DFT results

RbAu5 (space group P6/mmm) was studied in DFT (r2SCAN), where its plasma frequency equals 5.13 eV, its Fermi velocity v_F (rms) equals 9.67 ×10⁵ m/s, its product of electrical resistivity ρ and carrier mean free path λ equals 19.1 ×10⁻¹⁶ Ω m², its minimum plasma frequency equals 4.58 eV, its maximum plasma frequency equals 6.08 eV and its ρλ product along the best axis equals 14.4 ×10⁻¹⁶ Ω m².
MnRu2Zn (space group P4/mmm) was studied in r2SCAN + SOC, where its magnetocrystalline anisotropy K equals 1.19 MJ/m³ and its magneto-crystalline anisotropy energy E_MCA equals 0.39 meV per magnetic atom.